Within DFT-r2SCAN, MnRuPt6 [C2/m] is found to have a magnetic moment per atom of 0.00 μB per atom.
Within MS-PBEl, rock-salt MnS is found to have a magnetic moment per atom of 2.49 μB per atom.